Calculated properties

r²SCAN run on rhombohedral Al3InN4 in R3m, No. 160 finished: volume of the unit cell (hexagonal axes) = 279.3 Å³, number of formula units Z = 3, volume per atom = 11.64 Å³
r²SCAN run on tetragonal Al4CuCo5 in P4/mmm, No. 123 finished: volume of the unit cell (10 atoms) = 113.2 Å³
PET-OMAD-S (machine-learned potential) run on Ti3MoC3N in Cm finished: conventional cell volume (Z = 2) = 156.5 Å³, volume per atom = 9.783 Å³
r2SCAN+rVV10 run on rhombohedral MnAg2O2 in R-3m, No. 166 finished: unit cell volume (hexagonal axes) = 194.7 Å³, number of atoms in the cell = 15